Formula, Space group, Theory, Result
Ba2AcPaAs4, P2/m, r²SCAN+rVV10, unit cell volume 257.4 Å³; number of atoms in the cell 8; volume per atom 32.17 Å³
orthorhombic Cs2O4S, -, r²SCAN+D3, unit cell volume (28 atoms) 556.4 Å³; volume per atom 19.87 Å³
monoclinic MgS4Tl2Zr, #15, r2SCAN, unit-cell volume 747.8 Å³; number of formula units Z 4
hexagonal BaFe4O7, #176, r²SCAN+U, cell volume (Z = 2) 319.4 Å³; volume per atom 13.31 Å³
monoclinic Al2GaInN4, #6, PBE, conventional cell volume 97.22 Å³; number of atoms in the cell 8
monoclinic FeGe2MgO6, #15, r²SCAN+U, cell volume (Z = 4) 446.0 Å³
orthorhombic AgC4NaSr, #63, r2SCAN, volume of the unit cell (Z = 4) 555.8 Å³; volume per atom 19.85 Å³
cubic BiIrSe, #198, LDA, unit cell volume 246.8 Å³; number of formula units Z 4
hexagonal IrSi, #194, optB88-vdW, cell volume (Z = 2) 62.11 Å³
Eu6Mg7H26, C2/m, r2SCAN, cell volume V (78 atoms) 884.5 Å³
monoclinic Li3Ni2O6Ru, #12, r2SCAN, volume of the conventional unit cell (24 atoms) 214.6 Å³
tetragonal O5SiW, #107, r2SCAN, conventional cell volume (Z = 2) 205.0 Å³; volume per atom 14.64 Å³